First-principles data

compound & symmetry & theory & remark & result \\
\hline
tetragonal As$_2$Ce$_2$O$_2$OsRh & P$\bar{4}$m2, No. 115 & r2SCAN meta-GGA & - & total spin moment 0.00 μB per formula unit \\
tetragonal O$_4$S$_2$Th$_3$ & I4/mmm, No. 139 & r2SCAN+rVV10 & - & total magnetization per formula unit 0.00 Bohr magnetons \\
orthorhombic MnMoO$_4$Sc & Imma, No. 74 & r2SCAN+U & - & total magnetic moment per formula unit 0.00 μB \\
orthorhombic AgF$_5$Fe$_2$O & Imm2, No. 44 & r2SCAN+U & - & magnetic moment per formula unit 0.00 μB \\
monoclinic HgPdSr$_2$ & P2$_1$/m, No. 11 & r2SCAN+rVV10 & - & total spin moment 0.00 μB per formula unit \\
C11b niobium disilicide & - & DFT (PBE) & - & magnetic moment 0.00 μB per formula unit \\
trigonal NaO$_3$Ti$_2$ & P$\bar{3}$m1, No. 164 & r2SCAN meta-GGA & - & total magnetic moment per formula unit 0.00 μB \\
monoclinic Ag$_2$Cd$_3$Se$_6$Si & Cc, No. 9 & r2SCAN+rVV10 & - & total magnetic moment 0.00 μB/formula unit \\
Ba2Fe3O6Te & P42/mmc & r2SCAN meta-GGA & the magnetic order is undecided & total spin moment per formula unit 0.00 μB \\
hexagonal Ge$_2$Mn$_6$Sn$_4$Y & P6/mmm, No. 191 & r2SCAN meta-GGA & - & total magnetization per formula unit 0.00 Bohr magnetons \\
tetragonal Mn$_4$N$_5$W & I$\bar{4}$, No. 82 & r2SCAN meta-GGA & - & net moment 0.00 μB/formula unit \\
rhombohedral Ca$_4$O$_6$Ru & R$\bar{3}$c, No. 167 & r2SCAN meta-GGA & other calculations of this phase find no net moment & magnetic moment 2.00 μB/formula unit \\
MnPtSb & P4/nmm & DFT (PBEsol) & another spin order may be lower & total magnetic moment 3.72 μB per formula unit \\
Co5PdS8 & F-43m & r2SCAN meta-GGA & - & magnetic moment per formula unit 1.04 μB \\
monoclinic Br$_6$CuRhTl & C2, No. 5 & r2SCAN+rVV10 & - & net moment per formula unit 0.00 μB \\
spinel magnesium thiochromite & - & r2SCAN meta-GGA & - & magnetic moment 6.00 μB/formula unit \\